Computed values

CaY2Pt in Cmcm, no. 63 by r²SCAN => magnetization 0.11 T, spin polarization of the density of states at the Fermi level -1 %
CuAu-ordered In0.5Ga0.5P, +1.2% isotropic strain within the (001) plane by PBEsol => average volume per atom 23 Å3/atom
Fd-3m Gd2Sn2O7(110) on P21/m HfS3(001) by r2SCAN+rVV10 with HSE06 band edges (remark: 4f levels left out) => VBO (Gd2Sn2O7 relative to HfS3) -0.13 eV, CBO (Gd2Sn2O7 relative to HfS3) 2.49 eV
BaCd2V2O8 in P-3, no. 147 by r2SCAN+U => calculated smallest direct gap 4.21 eV, calculated Eg (with SOC) 4.11 eV